Within r2SCAN, the Ni5Cd2GeB2(110) surface [No. 127] (slab: large) is found to have an adsorption energy of H by r2SCAN of -0.26 eV, an adsorption energy of CO by r2SCAN of -1.25 eV and an adsorption energy of H less that of CO by r2SCAN of 0.99 eV.
the Ni4GeTe7(0001) surface [No. 156] (slab: large) was studied in r2SCAN, where its adsorption energy of H by r2SCAN equals 0.26 eV, its adsorption energy of CO by r2SCAN equals -0.06 eV and its adsorption energy of H less that of CO by r2SCAN equals 0.32 eV.
the AuBiAs(100) surface [No. 198] was studied in r2SCAN, where its adsorption energy of H by r2SCAN equals 0.022 eV, its adsorption energy of CO by r2SCAN equals -0.05 eV and its adsorption energy of H less that of CO by r2SCAN equals 0.07 eV.
Within r2SCAN, the Ni3Pt4Sn(001) surface [No. 139] is found to have an adsorption energy of H by r2SCAN of -0.42 eV, an adsorption energy of S by r2SCAN of -0.81 eV and an adsorption energy of H less that of S by r2SCAN of 0.39 eV.